Simulation summary

fluorite-type MgF2 | r2SCAN+D3(BJ) | unit cell volume: 118.5 Å³ | number of formula units Z: 4
VGaZn2N4 (space group Pbca, No. 61) | DFT (r2SCAN) | unit cell volume: 741.8 Å³ | number of formula units Z: 8 | volume per atom: 11.59 Å³
PbMnTe2 (space group C2/m) | DFT (PBE) | unit cell volume: 235.8 Å³ | number of formula units Z: 2
Mo2HfO (space group Cmmm, No. 65) | DFT (r2SCAN) | unit cell volume: 116.1 Å³ | number of atoms in the cell: 8
Pb2PdBr6 (space group P21/c) | r2SCAN+rVV10 | unit cell volume: 542.5 Å³ | number of atoms in the cell: 18
InAg2 (space group Cm, No. 8) | MACE-MPA-0 (machine-learned potential) | unit cell volume (Z = 4): 236.6 Å³
orthorhombic VCaO3 (space group Pnma, No. 62) | r2SCAN+U | unit cell volume (20 atoms): 215.4 Å³
TaLiO3 (space group P4/mbm, No. 127) | DFT (r2SCAN) | unit cell volume: 113.3 Å³ | number of formula units Z: 2
NbCoF6 (space group C2/c, No. 15) | r2SCAN+U | unit cell volume (32 atoms): 420.8 Å³ | volume per atom: 13.15 Å³
GaAlPSb (space group Pmc21, No. 26) | r2SCAN+D3(BJ) | unit cell volume: 193.4 Å³ | number of formula units Z: 2
Ga6AlInP8 (space group Pm) | RPBE | unit cell volume: 358.8 Å³ | number of formula units Z: 1 | volume per atom: 22.43 Å³
K2Rh2NpSe6 (space group C2/m) | r2SCAN+rVV10 | unit cell volume (22 atoms): 563.4 Å³ | volume per atom: 25.61 Å³
HfSnH4 (space group R-3m) | DFT (r2SCAN) | unit cell volume (hexagonal axes, 18 atoms): 209.2 Å³ | volume per atom: 11.62 Å³
Eu2ScTaN4 (space group P2/m) | DFT (r2SCAN) | unit cell volume: 105.1 Å³ | number of atoms in the cell: 8 | volume per atom: 13.14 Å³
ZnMgO2 (space group Pmn21, No. 31) | MACE-MPA-0 (machine-learned potential) | unit cell volume: 98.05 Å³ | number of formula units Z: 2 | volume per atom: 12.26 Å³
ZnMgTb (space group P-62m, No. 189) | DFT (PBE) | unit cell volume (9 atoms): 207.1 Å³